DFT results

Q: What does r2SCAN give for HfRh3B in Pm-3m?
A: The E_hull is 43 meV per atom, the E_coh is 6.59 eV/atom, the total DOS at the Fermi energy is 0.02 per eV per atom, the bare linear specific-heat coefficient γb is 0.25 mJ/(mol K²), the density ρ is 12.03 g/cm3 and the ΔHf (incl. SOC) is -0.815 eV/atom.

Task: estimate the r2SCAN result for NdAg2In in Fm-3m.
Answer: E_hull 0.0 meV per atom, total DOS at the Fermi energy 0.32 per eV per atom, bare linear specific-heat coefficient γb 3.04 mJ/(mol K²) and density ρ 8.86 g/cm3

Q: What does r2SCAN give for RhIr4 in R-3m?
A: The E_hull is 9 meV per atom, the E_coh is 6.80 eV/atom, the total DOS at the Fermi energy is 1.01 per eV per atom, the bare linear specific-heat coefficient γb is 11.90 mJ/(mol K²), the density ρ is 20.52 g/cm3 and the ΔHf (incl. SOC) is -0.014 eV/atom.

Task: estimate the r2SCAN result for Ba2Ag3Al5 in Ibam.
Answer: E_hull 59 meV per atom, E_coh 3.31 eV/atom, total DOS at the Fermi energy 0.46 per eV per atom, bare linear specific-heat coefficient γb 10.8 mJ/(mol K²) and density ρ 5.15 g/cm3

Q: What does r2SCAN give for CrRh6Ga5 in Cmmm?
A: The E_hull is 0.0 meV per atom, the E_coh is 4.86 eV/atom, the total DOS at the Fermi energy is 0.40 per eV per atom, the bare linear specific-heat coefficient γb is 11.2 mJ/(mol K²) and the density ρ is 10.38 g/cm3.

Task: estimate the r²SCAN+rVV10 result for amorphous C48B26N26 at 2.574 g/cm³ (remark: a learned potential made the glass).
Answer: vibrational entropy at 300 K 0.740 k_B per atom and zero-point energy 155 meV per atom

Q: What does r²SCAN+rVV10 give for a-Zn33.7Sn9In2.2O55.1 (remark: a learned potential made the glass)?
A: The vibrational entropy at 300 K is 2.73 k_B per atom and the zero-point energy is 60.1 meV per atom.

Task: estimate the PBEsol+DMFT result for Hf4NiGe in I422.
Answer: coefficient of the T-linear term in the electronic heat capacity 18.630 mJ/(mol K²)